{"compound": "scandium(III) selenide (001) covered by ScPd3(110)", "method": "r2SCAN+rVV10", "shortest distance across the interface [angstrom]": 2.66, "interfacial dipole energy [eV]": 0.05}
{"compound": "LiPdAl2", "space_group": "Fm-3m, #225", "method": "DFT (LDA)", "theoretical VBM–CBM gap [eV]": 0.00}
{"compound": "Mg2FeAsO6", "space_group": "R3, #146", "method": "r2SCAN+U", "shear modulus G [GPa]": 101, "elastic modulus [GPa]": 257, "Poisson coefficient": 0.27, "ρ_calc [g/cm³]": 4.67, "bulk modulus of elasticity [GPa]": 186, "universal anisotropy index A^U": 0.15}
{"compound": "sodium sulphite (Na2SO3)", "space_group": "P-3, #147", "method": "DFT (r2SCAN)", "second-order elastic constant C15 [GPa]": -1.6}
{"compound": "Y2MnAg", "space_group": "P4/mmm, #123", "method": "DFT (r2SCAN)", "reflection dip wavelength λ_dip [nm]": 450, "minimum reflectance of the dip [%]": 35}
{"compound": "C4H12Cl2FeO4", "space_group": "P2_1/c, #14", "method": "r2SCAN+rVV10", "bulk elastic modulus [GPa]": 18}
{"compound": "C13H14BrNO3", "space_group": "C2, #5", "method": "r2SCAN+rVV10", "energy above the convex hull [meV/atom]": 235, "atomisation energy per atom [eV per atom]": 4.84, "ρ_calc [g/cm³]": 1.69}
{"compound": "argutite (germanium oxide)", "system": "Sb_{Ge} defect, Δμ at the growth limit of lowest defect ΔHf", "method": "r2SCAN with HSE06 band edges", "remark": "further charges may be stable", "formation energy E_f of the defect with charge +1 for a Fermi level at the top of the valence band [eV]": -1.96, "formation energy E_f of the defect with charge 0 for a Fermi level at the top of the valence band [eV]": 1.76}
{"compound": "GdHS", "space_group": "P-6m2, #187", "method": "DFT (r2SCAN)", "ab-plane hole mass [m₀]": 0.25, "hole effective mass along the c axis [m₀]": 1.4}
{"compound": "Mg2HgCdS4", "space_group": "I-42m, #121", "system": "Mg_{Cd} defect, Δμ at the growth limit of lowest defect ΔHf", "method": "r2SCAN with HSE06 band edges", "remark": "further charges may be stable", "formation energy E_f of the defect with charge +2 for a Fermi level at the top of the valence band [eV]": -0.08, "formation energy E_f of the defect with charge 0 for a Fermi level at the top of the valence band [eV]": 0.02}
{"compound": "ZrNi2ZnAl4", "space_group": "I4/mmm", "method": "DFT (r2SCAN)", "imaginary part of the dielectric constant due to interband transitions at 3 eV": 17, "imaginary part of the dielectric constant due to interband transitions at 5 eV": 12}
{"compound": "Mg2ZnGa3", "space_group": "Fmmm, #69", "method": "DFT (r2SCAN)", "σ_abs/V for a small spherical nanoparticle in water at λ = 400–700 nm [μm²/μm³]": 11, "σ_abs/V for a small spherical nanoparticle in water at λ = 700–1350 nm [μm²/μm³]": 2.8}